With LDA, we obtain for CaLa2Ga3 (space group #123) a DOS within ~0.2 eV of EF of 0.785 states/eV per atom.
With HSE06, we obtain for CeIr (space group #194) a DOS within ~0.2 eV of EF of 0.785 states/eV per atom and an average vF of 3.641 10⁵ m/s.
With TPSS, we obtain for ZrAl2Ga (space group P4/mmm) a DOS within ~0.2 eV of EF of 0.452 states/eV per atom and an average vF of 7.228 10⁵ m/s.
Calculations on TaAgCo4 (space group #216) with optB86b-vdW yield a DOS within ~0.2 eV of EF of 1.424 states/eV per atom, a spin polarisation near the Fermi level of -55.48 % and a largest on-site spin moment of 0.802 μ_B.
Calculations on RuO3 (space group #182) with HSE12 yield a DOS within ~0.2 eV of EF of 0.219 states/eV per atom.
With LDA, we obtain for MnFeSe2F2 (space group #6) a DOS within ~0.2 eV of EF of 1.025 states/eV per atom, a spin polarisation near the Fermi level of -32.34 % and a largest on-site spin moment of 3.748 μ_B.
Calculations on a (110)-oriented In3Se4 surface (space group #12) (7.6 Å film) with HSE06 yield a DOS within ~0.2 eV of EF of 0.268 states/eV per atom.
Calculations on Lu2O2Cl5 (space group Cmmm) with HSE06 yield a DOS within ~0.2 eV of EF of 1.065 states/eV per atom.
With BEEF-vdW, we obtain for Ag2CuSn (space group #47) a DOS within ~0.2 eV of EF of 0.320 states/eV per atom and an average vF of 10.90 10⁵ m/s.
Calculations on LaZnSi (space group Imma) with r2SCAN yield a DOS within ~0.2 eV of EF of 0.477 states/eV per atom, a direction-averaged Drude plasma frequency of 3.282 eV and a direction-averaged ρλ of 22.86 10⁻¹⁶ Ω m².
With optB88-vdW, we obtain for ordered Nb3Mo0.5W1.5 (space group #38) a DOS within ~0.2 eV of EF of 0.789 states/eV per atom.
Calculations on MgY3N (space group #47) with HSE06 yield a DOS within ~0.2 eV of EF of 0.553 states/eV per atom, an isotropic shear modulus μ (Hill approximation) of 38.11 GPa, a Young's modulus E in the Hill approximation of 94.42 GPa, a Poisson's ratio (Voigt–Reuss–Hill average) of 0.239, a longitudinal sound velocity vl (polycrystalline) of 5.096 km/s and a vt (polycrystal) of 2.985 km/s.
With HSE12s+SOC, we obtain for TiAuIn2 (space group #123) (-1.2% uniaxial strain along [001]) a DOS within ~0.2 eV of EF of 0.476 states/eV per atom, an average vF of 5.072 10⁵ m/s, a strain energy per atom of 0.706 meV per atom and a uniaxial stress (tension positive) of -1.208 GPa.
With rMS-RPBEl, we obtain for Ti3AuIn2 (space group #123) (-1.5% biaxial strain in the (001) plane) a DOS within ~0.2 eV of EF of 0.892 states/eV per atom and a mean in-plane stress σ∥ (positive = tensile) of -2.532 GPa.
With SCAN, we obtain for BaGeSi (space group #187) a DOS within ~0.2 eV of EF of 0.537 states/eV per atom.
Calculations on inverse perovskite La3AlC (on the lattice of La3AlO) with r2SCAN yield a DOS within ~0.2 eV of EF of 0.670 states/eV per atom.
With LDA, we obtain for AgMnSi (space group #129) a DOS within ~0.2 eV of EF of 0.441 states/eV per atom, a spin polarisation near the Fermi level of -42.26 % and a largest on-site spin moment of 2.003 μ_B.
With WC, we obtain for VRh (space group #221) a DOS within ~0.2 eV of EF of 1.557 states/eV per atom, an average vF of 2.867 10⁵ m/s, a spin polarisation near the Fermi level of 53.70 % and a largest on-site spin moment of 1.188 μ_B.
With PBEsol, we obtain for a (110)-oriented NbVCo2 surface (space group #123) (3.9 Å film) (remark: doubtful) a DOS within ~0.2 eV of EF of 1.289 states/eV per atom and a largest on-site spin moment of 0.000 μ_B.
With LDA, we obtain for B2 ZnY (space group #221) a DOS within ~0.2 eV of EF of 1.167 states/eV per atom and an average vF of 2.835 10⁵ m/s.
Calculations on ZrVGa (space group I4/mmm) with r2SCAN yield a DOS within ~0.2 eV of EF of 0.915 states/eV per atom.
Calculations on Mo4IrRhCu2 (space group P4/mmm) with GAM yield a DOS within ~0.2 eV of EF of 1.231 states/eV per atom.
With SG4, we obtain for the (10-10) surface of RuIr3 (space group P63/mmc) (9.4 Å film) a DOS within ~0.2 eV of EF of 1.356 states/eV per atom.
With optB88-vdW, we obtain for TiPdTe4 (space group #8) a DOS within ~0.2 eV of EF of 0.415 states/eV per atom.
With HSE06, we obtain for MoP2 (space group #36) (-1% uniaxial strain along [100]) a DOS within ~0.2 eV of EF of 0.107 states/eV per atom.
With HSE06, we obtain for the (110) surface of MnFe2PdNi2 (space group P4mm) (5.5 Å film) a DOS within ~0.2 eV of EF of 0.228 states/eV per atom, a spin polarisation near the Fermi level of -5.24 % and a largest on-site spin moment of 4.333 μ_B.
With GAM, we obtain for the (110) surface of orthorhombic PtSi (space group Pnma) (9.1 Å film) a DOS within ~0.2 eV of EF of 0.350 states/eV per atom.
With BEEF-vdW, we obtain for a (100)-oriented Ca2Zn3 surface (space group #71) (6.6 Å film) a DOS within ~0.2 eV of EF of 0.674 states/eV per atom.
Calculations on Ti2Ge (space group P-62m) with r²SCAN+SOC yield a DOS within ~0.2 eV of EF of 0.562 states/eV per atom.
With r2SCAN, we obtain for FeCo2Ni2 (space group #160) (+0.75% biaxial strain in the (0001) plane) a DOS within ~0.2 eV of EF of 1.004 states/eV per atom, a spin polarisation near the Fermi level of -74.15 % and a largest on-site spin moment of 2.787 μ_B.
With PBEsol, we obtain for ScPt2Al (space group Fm-3m) a DOS within ~0.2 eV of EF of 0.440 states/eV per atom and an average vF of 7.279 10⁵ m/s.
With AM05, we obtain for Co2Cu3In5 (space group P3m1) (remark: doubtful) a DOS within ~0.2 eV of EF of 0.621 states/eV per atom.